DFT results

According to r2SCAN+SOC, RhAlCu2 (No. 25) has a cell volume (8 atoms) of 102.7 Å³ and a volume per atom of 12.83 Å³. At the BEEF-vdW level, LaFePtB2 (F222) shows a conventional cell volume (Z = 4) of 296.0 Å³.